First-principles data

According to HSE06+D3, Li3YI6 (lithium yttrium iodide) in C2/m has a cell volume V of 611.6 Å³, a number of formula units Z of 2 and a volume per atom of 30.58 Å³.

According to r2SCAN+rVV10, Cs2K3AuP2 in P6_3/mmc has a cell volume V of 559.0 Å³ and a number of atoms in the cell of 16.

At the PBE level, Mo6PtAl in Pm-3 shows a cell volume V (8 atoms) of 124.3 Å³.

According to r2SCAN, Zn7PbSe7Te in P3m1 has a cell volume V of 401.2 Å³, a number of formula units Z of 1 and a volume per atom of 25.07 Å³.

At the PBEsol level, ZrTaCr2C4 in R-3m shows a cell volume V (hexagonal axes, Z = 3) of 242.1 Å³.

At the rVV10 level, C26H12Te8 in P-1 shows a cell volume V (Z = 2) of 1468 Å³.

At the HSE06 level, AuCuGa2Se4 in I-42m shows a cell volume V (16 atoms) of 372.8 Å³ and a volume per atom of 23.30 Å³.

According to r2SCAN, NiGeAs in Pmn2_1 has a cell volume V (6 atoms) of 93.78 Å³.

At the PBE level, Mn2GaSn2 in Cmce shows a cell volume V (40 atoms) of 695.6 Å³ and a volume per atom of 17.39 Å³.

At the r2SCAN level, Ca8MgAu2 in C2/m shows a cell volume V (22 atoms) of 741.4 Å³.

According to r2SCAN, ZrTi3Co4Si4 in I4mm has a cell volume V of 326.7 Å³ and a number of atoms in the cell of 24.

At the HSE06+D3 level, MgCdSn2P4 in I-4 shows a cell volume V of 387.2 Å³, a number of atoms in the cell of 16 and a volume per atom of 24.20 Å³.

According to PBEsol, Hg8S5Se3 in P3m1 has a cell volume V (16 atoms) of 428.6 Å³.

At the PBE+SOC level, RbPbBr2I in P4/mmm shows a cell volume V of 227.9 Å³ and a number of atoms in the cell of 5.

At the r2SCAN level, zeta-Fe2N-type divanadium carbide shows a cell volume V (12 atoms) of 129.5 Å³.

According to SevenNet-0 (machine-learned potential), RuFeP4 in P2/m has a cell volume V (Z = 1) of 82.76 Å³.

At the PBE level, NbTe4 (niobium tetratelluride) in P4/mcc shows a cell volume V (Z = 2) of 303.9 Å³ and a volume per atom of 30.39 Å³.

According to MS-B86bl, cubic strontium ferrate(IV) has a cell volume V of 57.37 Å³, a number of formula units Z of 1 and a volume per atom of 11.47 Å³.

At the r2SCAN level, L12-ordered CoNi3 shows a cell volume V (4 atoms) of 42.44 Å³.

According to PBEsol+D3(BJ), K2Al2SeSTe2 in C2 (remark: doubtful: it relaxed to a cell whose proportions differ from the given one's by over 8%) has a cell volume V of 469.3 Å³ and a number of formula units Z of 2.

According to r2SCAN+D3, L21 Ru2MnSi has a cell volume V (Z = 4) of 201.1 Å³.

According to r2SCAN, Ba5Ga2As in I4/mcm has a cell volume V (Z = 4) of 1226 Å³.

At the rev-vdW-DF2 level, orthorhombic silicon phosphide in Cmc2_1 shows a cell volume V of 985.9 Å³, a number of formula units Z of 24 and a volume per atom of 20.54 Å³.

At the HISS level, Al4Pt2GaSi in P-6m2 shows a cell volume V (8 atoms) of 125.7 Å³ and a volume per atom of 15.71 Å³.

According to r2SCAN, NaY2PS2 in P-3m1 has a cell volume V of 136.6 Å³ and a number of formula units Z of 1.

At the PET-OMat-S (machine-learned potential) level, Pt3PdSi4 in Pm shows a cell volume V (Z = 1) of 122.1 Å³ and a volume per atom of 15.26 Å³.

According to r2SCAN+D4, SrBeSbH in P3m1 has a cell volume V (Z = 1) of 75.82 Å³.

According to HSE06+D3, LaSBr in Pbca has a cell volume V (24 atoms) of 677.0 Å³ and a volume per atom of 28.21 Å³.

At the HSE06+D3(BJ) level, alpha-oxygen shows a cell volume V (4 atoms) of 74.72 Å³ and a volume per atom of 18.68 Å³.

At the LDA level, fcc ruthenium shows a cell volume V of 52.54 Å³ and a number of atoms in the cell of 4.

At the r2SCAN level, NpIr2 in Fd-3m shows a cell volume V of 433.6 Å³ and a number of atoms in the cell of 24.

At the r2SCAN level, B19 VPt shows a cell volume V (4 atoms) of 57.36 Å³.